Compound, Theory, Remark, Result
Ca(111) deposited on MgBr2(0001), r²SCAN+rVV10, this method failed a lab check: work of separation, work of separation 0.127 J/m²
BaPd(010) deposited on LaYO3(100), r²SCAN+rVV10, this method failed a lab check: work of separation, work of separation 0.75 J/m²
"rhombohedral MoS2(0001) deposited on hexagonal CdS(0001)B, fit 2", r²SCAN+rVV10, -, work of separation 0.399 J/m²; shortest distance across 2.56 Å; interface dipole -0.344 eV
"cubic CdS(110) deposited on PbZrO3(100), fit 2", r²SCAN+rVV10, -, work of separation 0.597 J/m²; shortest distance across 2.25 Å; interface dipole 0.622 eV
MgSiAs2(100) deposited on K2PdCl6(111), r²SCAN+rVV10, -, work of separation 1.12 J/m²; shortest distance across 2.10 Å; interface dipole -1.05 eV
CoAl(100) deposited on Ni3P(110), r²SCAN+rVV10, -, work of separation 4.08 J/m²; shortest distance across 2.13 Å; contact potential -0.649 eV
ZrSi2(010) deposited on Nb3Ge(100), r²SCAN+rVV10, -, work of separation 4.34 J/m²; shortest distance across 2.55 Å; contact potential 1.78 eV
δ-NbN(100) deposited on AuSn4(010), r²SCAN+rVV10, -, work of separation 1.01 J/m²; shortest distance across 2.58 Å; contact potential -1.10 eV
SrS2(112) deposited on Ga2AsP(001) [zincblende (100)], r²SCAN+rVV10, -, work of separation 0.97 J/m²; shortest distance across 2.30 Å; interface dipole -1.14 eV
Nb(110) deposited on B4C(010), r²SCAN+rVV10, this method failed a lab check: work of separation, work of separation 4.88 J/m²
R-3m Pt2Te3(0001) on P-3m1 La2O2S(0001), r²SCAN+rVV10, this method failed a lab check: work of separation, work of separation 0.51 J/m²
CdTe(111)B deposited on SrCaSn(100), r²SCAN+rVV10, -, work of separation 1.19 J/m²; shortest distance across 2.83 Å; interface dipole 1.94 eV
δ-NbN(100) deposited on RbAu(110), r²SCAN+rVV10, this method failed a lab check: work of separation, work of separation 0.762 J/m²
"Li2Se(111) deposited on InP(111)B, fit 2", r²SCAN+rVV10, -, work of separation 0.948 J/m²; shortest distance across 2.41 Å; interface dipole -2.04 eV
CsH(100) deposited on SnO2(100), r²SCAN+rVV10, -, work of separation 0.414 J/m²; shortest distance across 3.17 Å; interface dipole -2.48 eV
Cu3Sn(100) deposited on MnPd(101), r²SCAN+rVV10, -, work of separation 2.84 J/m²; shortest distance across 2.68 Å; contact potential -0.04 eV
P42/mnm MgF2(100) on R-3c MgCO3(10-14), r²SCAN+rVV10, -, work of separation 0.744 J/m²; shortest distance across 1.98 Å; interface dipole 0.507 eV
W5Si3(101) deposited on Nb2O5(100), r²SCAN+rVV10, this method failed a lab check: work of separation, work of separation 2.12 J/m²
VB(001) deposited on cubic TaN(100), r²SCAN+rVV10, -, work of separation 4.29 J/m²; shortest distance across 2.03 Å; contact potential 0.970 eV
Pmmn Ag3Sn(100) on Pnma YCuS2(100), r²SCAN+rVV10, this method failed a lab check: work of separation, work of separation 0.84 J/m²
TaC(100) deposited on Ba3As14(001), r²SCAN+rVV10, this method failed a lab check: work of separation, work of separation 0.69 J/m²
Al(111) deposited on ZnTe(110), r²SCAN+rVV10, this method failed a lab check: work of separation, work of separation 0.477 J/m²
InAs(110) deposited on CuGaSe2(101), r²SCAN+rVV10, -, work of separation 0.704 J/m²; shortest distance across 2.29 Å; interface dipole -0.166 eV
TbHg(110) deposited on GaF3(01-12), r²SCAN+rVV10, this method failed a lab check: work of separation, work of separation 2.30 J/m²
SnTe(110) deposited on CaCN2(01-12), r²SCAN+rVV10, -, work of separation 0.37 J/m²; shortest distance across 2.40 Å; interface dipole 0.99 eV
TiGe2(010) deposited on Ru(10-11), r²SCAN+rVV10, -, work of separation 4.22 J/m²; shortest distance across 2.36 Å; contact potential -0.489 eV
ScAl3(111) deposited on CsAgO(101), r²SCAN+rVV10, this method failed a lab check: work of separation, work of separation 1.21 J/m²
LuMg(100) deposited on Ra(100), r²SCAN+rVV10, -, work of separation 0.876 J/m²; shortest distance across 3.78 Å; contact potential 0.838 eV
ZnGeP2(110) deposited on ZnTe(110), r²SCAN+rVV10, -, work of separation 0.59 J/m²; shortest distance across 2.34 Å; interface dipole 0.67 eV
"CuAl2(211) deposited on Cu(100), fit 2", r²SCAN+rVV10, -, work of separation 3.21 J/m²; shortest distance across 2.32 Å; contact potential -0.386 eV
MgAl2Se4(0001) deposited on CdTe(110), r²SCAN+rVV10, -, work of separation 0.150 J/m²; shortest distance across 3.68 Å; interface dipole -0.100 eV
ZrGeO4(001) deposited on CaTe(100), r²SCAN+rVV10, -, work of separation 0.66 J/m²; shortest distance across 2.14 Å; interface dipole 0.14 eV